| compound | space group | case | method | remark | result |
|---|---|---|---|---|---|
| CaCd₂PdPt | Cmcm | in the unit cell of CaMg₂PdPt | MVS | - | electronic density of states near the Fermi level (within about 0.2 eV) 0.337 states/eV per atom |
| TiAu₆Sn | C2/m | under biaxial strain of +1.5% in the (001) plane | PBEsol | - | electronic density of states near the Fermi level (within about 0.2 eV) 0.505 states/eV per atom; energy relative to the unstrained structure 2.980 meV/atom; mean in-plane stress σ∥ (positive = tensile) 1.805 GPa |
| 3R-TaS₂ | - | under biaxial strain of +2% in the (0001) plane | rev-vdW-DF2 | - | electronic density of states near the Fermi level (within about 0.2 eV) 0.835 states/eV per atom; Fermi velocity averaged over the Fermi surface 2.480 10⁵ m/s; energy relative to the unstrained structure 12.91 meV/atom; mean in-plane stress σ∥ (positive = tensile) 5.153 GPa |
| CaLiAuAl | Cmc2₁ | - | PBEsol | - | electronic density of states near the Fermi level (within about 0.2 eV) 0.463 states/eV per atom; Hill shear modulus 21.09 GPa; E_Hill 54.99 GPa; Hill-averaged Poisson ratio 0.304; polycrystalline longitudinal sound velocity 3.712 km/s; aggregate shear-wave velocity VS 1.970 km/s |
| CoAu₃Al₆ (112̄0) surface | P3m1 | t_film = 4.2 Å | PBEsol | - | electronic density of states near the Fermi level (within about 0.2 eV) 0.522 states/eV per atom |
| CdIn₈ | I4/mmm | P = 2 GPa | PBEsol | - | electronic density of states near the Fermi level (within about 0.2 eV) 0.412 states/eV per atom |
| TaCu | P2₁/m | in the unit cell of TaRh | PBEsol | - | electronic density of states near the Fermi level (within about 0.2 eV) 0.843 states/eV per atom; Fermi velocity averaged over the Fermi surface 3.722 10⁵ m/s; Hill shear modulus 43.61 GPa; E_Hill 119.0 GPa; Hill-averaged Poisson ratio 0.364; polycrystalline longitudinal sound velocity 3.948 km/s |
| GaAlNAs | Pmn2₁ | in the unit cell of GaAlNP | PBEsol+D4 | - | electronic density of states near the Fermi level (within about 0.2 eV) 0.088 states/eV per atom |
| Y₂TiNbSi₂ | P4̄m2 | - | PBEsol | doubtful: two programs disagree under PBEsol | electronic density of states near the Fermi level (within about 0.2 eV) 0.883 states/eV per atom; direction-averaged ωp 2.591 eV; free-carrier plasma energy in the ab plane 2.804 eV; direction-averaged ρλ 19.43 10⁻¹⁶ Ω m²; (ρλ)_ab 15.92 10⁻¹⁶ Ω m²; ρλ along the c-axis 34.76 10⁻¹⁶ Ω m² |
| Ag₃Cu | I4/mmm | in the unit cell of Pd₃Cu | r2SCAN+rVV10 | - | electronic density of states near the Fermi level (within about 0.2 eV) 0.245 states/eV per atom; Fermi velocity averaged over the Fermi surface 13.66 10⁵ m/s |
| BaAuAg | C2/m | - | TM | - | electronic density of states near the Fermi level (within about 0.2 eV) 0.397 states/eV per atom |
| NaHg | Cmcm | - | PBEsol | - | electronic density of states near the Fermi level (within about 0.2 eV) 0.358 states/eV per atom |
| Ta₄N₅ | I4/m | uniaxial [100] strain of -4.5%, laterally clamped | SCAN+rVV10 | - | electronic density of states near the Fermi level (within about 0.2 eV) 0.149 states/eV per atom |
| MnPt3Ni4 | P4/mmm | +0.5% biaxial strain in the (001) plane | PBEsol | not the ground state | electronic density of states near the Fermi level (within about 0.2 eV) 1.461 states/eV per atom; DOS spin polarization near EF -18.87 %; maximum local spin moment 3.300 μ_B; magnetocrystalline anisotropy energy E_MCA (positive favors an easy axis) 0.304 meV/atom; E_MCA/V (easy axis positive) 3.878 MJ/m³; M_orb for the most magnetic atomic species 0.005 μ_B |
| PtNi2Co3 | P4/mmm | on the lattice of PtNi2Al3 | r2SCAN+rVV10 | - | electronic density of states near the Fermi level (within about 0.2 eV) 0.886 states/eV per atom; DOS spin polarization near EF -67.61 %; maximum local spin moment 2.163 μ_B |
| TaCr₂InB₄ | Pmmm | - | N12 | - | electronic density of states near the Fermi level (within about 0.2 eV) 0.529 states/eV per atom |